Q: What does r2SCAN with spin–orbit coupling give for electrons as charge carriers in GeO in Pmn2$_{1}$?
A: The peak τ-scaled power factor σS²/τ at 300 K is 14 ×10¹⁰ W/(m K² s), the peak τ-scaled power factor σS²/τ at 600 K is 34 ×10¹⁰ W/(m K² s) and the peak τ-scaled power factor σS²/τ at 900 K is 62 ×10¹⁰ W/(m K² s).

Task: estimate the r2SCAN with spin–orbit coupling result for electrons as charge carriers in Bi$_{2}$(CO$_{3}$)$_{3}$ in I2$_{1}$3.
Answer: peak τ-scaled power factor σS²/τ at 300 K 9.6 ×10¹⁰ W/(m K² s), peak τ-scaled power factor σS²/τ at 600 K 14 ×10¹⁰ W/(m K² s) and peak τ-scaled power factor σS²/τ at 900 K 17 ×10¹⁰ W/(m K² s)